Computed values

| Crystal | Space group | Theory | Result |
|---|---|---|---|
| AgC2S2O6F6 | P-1 | r²SCAN+rVV10 | dNN(C–F) 1.33 angstrom; dNN(S–O) 1.44 angstrom; dNN(Ag–O) 2.17 angstrom |
| La3RuAu2 | Cmmm | DFT (r2SCAN) | dNN(La–Ru) 2.85 angstrom; dNN(La–Au) 3.16 angstrom |